Simulation summary

We ran DFT-r2SCAN on InScB2P4 (space group I-42m, No. 121) and found that its energy of formation is -0.3 eV/atom.

We ran r2SCAN with HSE06 band edges on a copper vacancy defect in KCu3Te2 (space group C2/m, No. 12) (4i site, fractional coordinates 0.09, 0, 0.41, growth regime where this defect forms most readily) and found that its formation energy with Fermi level at valence band top (charge 0) is 0.16 eV and its formation energy with Fermi level at valence band top (charge -1) is 0.19 eV.

When CuPt3O6 (space group Cmmm, No. 65) is calculated with DFT-r2SCAN (remark: elastically unstable), the elastic constant (C11) is 334 GPa, the elastic constant (C12) is 166 GPa, the elastic constant (C13) is 142 GPa, the elastic constant (C22) is 358 GPa, the elastic constant (C23) is 164 GPa and the elastic constant (C33) is 342 GPa.

When MgIn2Se4 (space group I-42m) is calculated with DFT-PBEsol (remark: doubtful), the mean electronic relative permittivity is 7.272 and the long-wavelength refractive index (mean over directions) is 2.697.

When La4SnSi (space group P21/m, No. 11) is calculated with DFT-r2SCAN, the net moment is 0.0 μB/atom.

When an oxygen self-interstitial in reidite (ZrSiO4) (in the growth limit that most favours this defect) is calculated with r2SCAN with HSE06 band edges, the formation energy with Fermi level in mid gap is 3.85 eV.

We ran r2SCAN+rVV10 and r2SCAN on C6H8BKN4 (space group Cmc21) and found that its elastic constant (C11) is 17.0 GPa, its elastic constant (C12) is 7.3 GPa, its elastic constant (C13) is 7.5 GPa, its elastic constant (C22) is 18.5 GPa, its elastic constant (C23) is 10.7 GPa and its elastic constant (C33) is 20.4 GPa.

We ran r2SCAN+D3(BJ) on W3SeS4Te (space group Cm, No. 8) and found that its mean distance from Se to its 3 nearest neighbours is 2.540 Å and its mean distance from S to its 3 nearest neighbours is 2.406 Å.

When Pb2NiPaS5 (space group Cmc21, No. 36) is calculated with DFT-r2SCAN, the mean electron mass is 6.70 m_e.

We ran r2SCAN+U on NiCo(PO4)2 (space group P21/m, No. 11) and found that its gap slope with pressure is 27.8 meV/GPa, its calculated gap slope with log volume is -1.95 eV, its calculated least direct gap slope with log volume is -2.01 eV, its log moment slope with log volume is 0.42 and its hydrostatic bulk modulus is 69.9 GPa.

We ran r2SCAN+rVV10 with HSE06 band edges on a vertical WTeS/MoSSe heterostructure of monolayers (remark: this method failed a lab check: barrier for holes) and found that its hole barrier from the lower sheet into the upper is 0.424 eV.

We ran DFT-PBEsol on TaTi3Si2Ge2 (space group Pm) and found that its lowest optical phonon at the zone centre (negative if imaginary) is 109.0 cm⁻¹, its electron-phonon coupling constant λ is 0.360 and its electrons' mean free path at 300 K is 5.440 nm.